Within DFT-r2SCAN, Mg₂AgAl (space group P6₃/mmc) (at the lattice parameters of Mg₂PdAl) is found to have a mean distance to the nearest neighbour of 2.702 Å and a mean distance from the Ag site to its 11 nearest neighbours of 2.805 Å.

Within DFT-r2SCAN, Sc₂InS (space group R3̄m) is found to have a unscreened plasma energy of free electrons of 3.75 eV, a least unscreened plasma energy over polarisations of 3.07 eV, a lowest plasmon of 7.13 eV, a plasmonic quality −ε1/ε2 at 633 nm of 0.12, a sunlight absorbed by an opaque piece of 46 % and a daylight through a 10 nm film of 29 %.

Within DFT-r2SCAN, Mg6RhPd2 (space group P-3m1) is found to have an interband ε2 (3 eV) of 8.4 and an interband ε2 (5 eV) of 4.0.

BaGaAlSe₄ (space group P4/nbm) was studied in r2SCAN+rVV10, where its mean Bader charge (Ba) equals 1.51 e, its mean Bader charge (Ga) equals 1.12 e, its mean Bader charge (Al) equals 2.22 e and its mean Bader charge (Se) equals -1.21 e.

Within r2SCAN+rVV10, C6H5CuOS (space group P212121) is found to have a mean Bader charge (Cu) of 0.48 e, a mean Bader charge (H) of 0.18 e, a mean Bader charge (C) of 0.05 e, a mean Bader charge (O) of -1.25 e and a mean Bader charge (S) of -0.42 e.

Within PET-MAD-S 1.6 (machine-learned potential), the (112̄0) surface of MgHg₂ZnTe₄ (space group R3m) (4.5 Å thick layer) is found to have a surface energy of 0.22 J/m².

Sr₂ScPt₃Ge₄ (space group P4̄m2) was studied in DFT-r2SCAN, where its unscreened plasma energy of free electrons equals 4.02 eV, its least unscreened plasma energy over polarisations equals 2.85 eV, its lowest plasmon equals 13.68 eV, its plasmonic quality −ε1/ε2 at 633 nm equals 0.00, its sunlight absorbed by an opaque piece equals 44 % and its daylight through a 10 nm film equals 29 %.

Al on the Zn site in HgZnTe₂ (space group P6₃mc) (site fraction 1/8) was studied in DFT-r2SCAN, where its lattice constant a equals 4.498 Å, its lattice constant c equals 14.76 Å, its mean distance from the doped site to its 4 nearest neighbours equals 2.692 Å and its change in volume per atom equals 1.226 %.

a-Zr–La–O–N (31.8 at.% Zr, 7 at.% La, 35.5 at.% O and 25.7 at.% N) was studied in r2SCAN+rVV10 (remark: a learned potential made the glass; this method failed its lab check; its conductivities tend to be low), where its Allen-Feldman thermal conductivity (100 K) equals 0.452 W/(m K), its Allen-Feldman thermal conductivity (150 K) equals 0.631 W/(m K), its Allen-Feldman thermal conductivity (200 K) equals 0.756 W/(m K), its Allen-Feldman thermal conductivity (250 K) equals 0.842 W/(m K), its Allen-Feldman thermal conductivity (400 K) equals 0.974 W/(m K) and its Allen-Feldman thermal conductivity (500 K) equals 1.01 W/(m K).

Tb on Na's site in Na2MgSi5O12 (space group P2/c) (site 2f at 0.5 0.46 0.25) was studied in r2SCAN with HSE06 band edges (remark: further charges may be stable; 4f levels left out), where its transition level above valence band (+2/0) equals 5.72 eV and its transition level below conduction band (+2/0) equals 1.28 eV.

Within PET-OMat-S (machine-learned potential), ScRh₂CoB (space group P4/mmm) is found to have a formation energy of -0.63 eV per atom.

Within DFT-r2SCAN, the (103̄) surface of Ti₂Ta₃W (space group P1̄) is found to have a surface energy of 2.48 J/m².

Within r2SCAN's bands fitted to HSE06's (with spin-orbit coupling), BiScS3 (space group R3c) is found to have a band gap of the bands used, in HSE06 with spin-orbit coupling of 1.62 eV.

Hg6ZnS2Se5 (space group R3m) was studied in MACE-MPA-0+D3(BJ) (machine-learned potential), where its lowest optical phonon at the zone centre (negative if imaginary) equals 11.74 cm⁻¹.

Within DFT-r2SCAN, a single indium impurity atom in LaNiSn (space group Pnma) (remark: it replaces Sn; with a chemical potential of -0.92 eV for the replaced atom) is found to have a heat of solution from its element of -0.37 eV.

CuPd(110) bonded to In₂O₃(110) (bixbyite type) was studied in r2SCAN+rVV10 (remark: this method failed a lab check: a work of adhesion's change between two substrates), where its work of separation equals 1.66 J/m², its work of adhesion (at most twice the metal's surface energy) equals 1.66 J/m² and its contact angle equals 99 degrees.